DFT results

HSE06+D3(BJ) gives Sn<sub>4</sub>HfS<sub>9</sub>Se (space group Cm) (remark: doubtful) an effective mass of electrons of 0.78 m0.

r2SCAN+rVV10 gives SrI<sub>2</sub>·6H<sub>2</sub>O (space group P321) an effective mass of electrons of 0.39 m0.

r2SCAN+rVV10 predicts that CdK<sub>4</sub>P<sub>2</sub> (space group R-3m) has an effective mass of electrons of 0.30 m0.

r2SCAN+U predicts that NpNiPb<sub>2</sub>O<sub>8</sub> (space group Cmmm) has an effective mass of electrons of 1.60 m0.

DFT (r2SCAN) gives strontium yttrium ruthenate (space group Fm-3m) an effective mass of electrons of 0.80 m0.

DFT (r2SCAN) gives PuCuAcO<sub>6</sub> (space group C2) an effective mass of electrons of 17.00 m0.

DFT (r2SCAN) gives Ag<sub>2</sub>La<sub>2</sub>O<sub>2</sub>TeS (space group P4mm) an effective mass of electrons of 0.39 m0.

DFT (LDA) predicts that CaSn2Br6 (space group R-3m) has an effective mass of electrons of 0.38 m0.

DFT (PBEsol) predicts that GaInZn<sub>2</sub>MgO<sub>6</sub> (space group Pm) (+1% biaxial strain in the (001) plane) has an effective mass of electrons of 0.19 m0.

r2SCAN+U+rVV10 gives MnCaRbCl<sub>6</sub> (space group C2) an effective mass of electrons of 13.00 m0.

r2SCAN+rVV10 predicts that Ca4HgBr8 (space group C2/m) has an effective mass of electrons of 1.10 m0.

DFT (r2SCAN) gives Ba4LaTiNb3O15 (space group P3m1) an effective mass of electrons of 2.60 m0.